{"formula": "SnIn2O5", "sg": "Cmcm", "case": "Sb replacing Sn (Sb_{Sn})", "xc": "DFT-HSE06", "transition level above valence band (+1/0) [eV]": 2.89, "transition level below conduction band (+1/0) [eV]": 0.03}
{"formula": "ZnCuIr2", "sg": "C2/m", "xc": "DFT (LDA)", "lowest optical phonon at the zone centre (negative if imaginary) [cm⁻¹]": 107.9}
{"formula": "Ta4AlGe", "sg": "P4/mcc", "case": "Ti substituting for Ta, 1 in 16", "xc": "r2SCAN+SOC", "remark": "doubtful: it includes the strain energy of another functional's geometry", "substitution energy [eV]": -0.28}
{"formula": "LaKS2", "sg": "R-3m", "case": "+3% [1-100] uniaxial strain", "xc": "DFT-HSE06", "lowest optical phonon at the zone centre (negative if imaginary) [cm⁻¹]": 86.54}